Calculated properties

| Crystal | Symmetry | Theory | Free-carrier plasma frequency [eV] | Root mean square (RMS) electron velocity on the Fermi surface [×10⁵ m/s] | Product of resistivity and mean free path [×10⁻¹⁶ Ω m²] | Lowest Drude plasma frequency [eV] | Largest principal plasma frequency [eV] | ρλ along the most favorable axis [×10⁻¹⁶ Ω m²] |
|---|---|---|---|---|---|---|---|---|
| hexagonal Zn2AuMg3Y3 | P-62m | r²SCAN | 3.47 | 3.62 | 15.8 | 2.64 | 4.71 | 8.84 |
| rhombohedral Ru3Mn3V2 | R3m | r²SCAN | 2.85 | 2.63 | 19.0 | 2.83 | 2.91 | 18.6 |
| tetragonal Pt6NbMg | P4/mmm | r²SCAN | 3.36 | 3.73 | 18.6 | 3.10 | 3.48 | 17.7 |
| orthorhombic In5AgZr6 | Cmmm | r²SCAN | 3.90 | 4.21 | 14.6 | 2.59 | 4.54 | 11.1 |